DFT results

Task: estimate the r²SCAN with HSE06 band edges result for the point defect Ga_Sc in orthorhombic Sr2ScGaS5 [Cmc2_1, no. 36].
Answer: zero phonon line (electron capture at charge +1) 2.47 eV, relaxation energy (electron capture at charge +1) 1.07 eV, mean phonon energy (electron capture at charge +1) 25 meV, classical barrier to nonradiative capture (electron capture at charge +1) 0.46 eV, emission peak if radiative (electron capture at charge +1) 1.40 eV and emission width at 300 K (electron capture at charge +1) 0.57 eV

Q: What does r²SCAN with HSE06 band edges give for the point defect La_Ba in rhombohedral Ba3Lu4O9 [R32, no. 155] (Wyck. 3a, frac. coords. 0 0 0) (remark: The perfect crystal gains by a distortion that a defect or a carrier set off in another calculation, so it is probably unstable at 0 K, and these numbers are for the undistorted form)?
A: The zero phonon line (hole capture at charge 0) is 4.19 eV, the relaxation energy (hole capture at charge 0) is 0.55 eV, the mean phonon energy (hole capture at charge 0) is 45 meV, the lower bound on the Huang Rhys factor (hole capture at charge 0) is 12.4, the classical barrier to nonradiative capture (hole capture at charge 0) is 6.01 eV and the emission peak if radiative (hole capture at charge 0) is 3.64 eV.